## triclinic C16H26Co2O4P2 [P-1]
r2SCAN+rVV10 results
band-gap shift per unit pressure: -1.9 meV/GPa
calculated change in band gap per unit volumetric strain: 0.02 eV
calculated change in the smallest direct energy gap per unit volumetric strain: 0.02 eV
inverse volume compressibility: 9.9 GPa